Computed values

## tetragonal Ca1 N2 Sr1 Zn1 [I4mm], CB electrons
r²SCAN + spin-orbit coupling results
remark: The undoped crystal's own electrons and holes change the coefficient by 10 μV/K or more up to 10¹⁸ per cm³ at 900 K, and the second set's often at heavier doping and lower temperature too. Those values hang on the gap, and on giving electrons and holes the same relaxation time. r2SCAN usually makes a gap too narrow. HSE06 gives these bands a gap of 1.68 eV
thermopower at 900 K for a doping level of 1e+18 cm⁻³: -622 uV/K
thermopower at 900 K for a doping level of 1e+19 cm⁻³: -601 uV/K
thermopower at 900 K for a doping level of 1e+20 cm⁻³: -406 uV/K
thermopower at 900 K for a doping level of 1e+21 cm⁻³: -215 uV/K

## tetragonal Bi2 I1 O4 Pr1 [P4/mmm], holes
HSE06 results
thermopower at 900 K for a doping level of 1e+18 cm⁻³: 736 uV/K
thermopower at 900 K for a doping level of 1e+19 cm⁻³: 538 uV/K
thermopower at 900 K for a doping level of 1e+20 cm⁻³: 341 uV/K
thermopower at 900 K for a doping level of 1e+21 cm⁻³: 163 uV/K

## cubic C1 Ga1 Y3 [Pm-3m], holes
HSE06 + spin-orbit coupling results
thermopower at 900 K for a doping level of 1e+18 cm⁻³: -14 uV/K
thermopower at 900 K for a doping level of 1e+19 cm⁻³: -12 uV/K
thermopower at 900 K for a doping level of 1e+20 cm⁻³: 13 uV/K
thermopower at 900 K for a doping level of 1e+21 cm⁻³: 98 uV/K

## orthorhombic As1 Ba2 Mg1 P1 [Cmc2_1], CB electrons
HSE06 + spin-orbit coupling results
thermopower at 900 K for a doping level of 1e+18 cm⁻³: -571 uV/K
thermopower at 900 K for a doping level of 1e+19 cm⁻³: -375 uV/K
thermopower at 900 K for a doping level of 1e+20 cm⁻³: -194 uV/K
thermopower at 900 K for a doping level of 1e+21 cm⁻³: -89 uV/K